Simulation summary

Q: What does PBEsol give for Zr5N4 [R-3m, No. 166]?
A: The volume of the conventional unit cell (hexagonal axes) is 354.0 Å³, the number of atoms in the cell is 27 and the volume per atom is 13.11 Å³.

Q: What does MACE-MPA-0 (machine-learned potential) give for PbLa3As3S [P-6m2, No. 187]?
A: The volume of the conventional unit cell (8 atoms) is 266.9 Å³ and the volume per atom is 33.36 Å³.